Within r2SCAN, CdAg3Cl6 (P21/c) is found to have a hull distance of 39 meV/atom, an atomization energy per atom of 2.56 eV atom⁻¹, a DOS at E_F of 0.47 per eV per atom, an unrenormalized Sommerfeld coefficient γ_0 of 11.2 mJ/(mol K²) and a ρ of 4.67 g/cm3.
Within PBEsol+DMFT, WRh3 (P63/mmc) is found to have a Sommerfeld coefficient γ of 7.932 mJ/(mol K²).
Mo2La2C3 (C2/m) (+3% equibiaxial strain in (100), other strain components zero) was studied in PBEsol+DMFT, where its Sommerfeld coefficient γ equals 5.509 mJ/(mol K²).
hexagonal vanadium disilicide (VSi2) was studied in a learned potential, harmonic, on a structure that the potential relaxed and DFT didn't, where its upper edge divided by lower edge of the lowest-frequency gap in the phonon spectrum computed with a machine-learning force field (1 without a gap) equals 1, its MLIP zero-point energy E_ZPE equals 56.5 meV/atom and its S_vib (298 K, MLIP) equals 55.8 J/(mol K). When VSi2 (P6422) is measured, the standard entropy is 59 J/(mol K) (hexagonal, 298 K).